Simulation summary

Ni2PtAl (I-4m2) was studied in r²SCAN, where its cell volume (8 atoms) equals 99.20 Å³.
ScMnCu (#91) was studied in r²SCAN, where its volume of the unit cell (12 atoms) equals 190.7 Å³ and its volume per atom equals 15.89 Å³.
cubic BaTiO3 (Pm-3m) was studied in rigid-ion Morse (force field), where its cell volume (5 atoms) equals 64.12 Å³ and its volume per atom equals 12.82 Å³.
La3C2 (#166) was studied in r2SCAN+D4, where its conventional cell volume (hexagonal axes, 15 atoms) equals 385.7 Å³.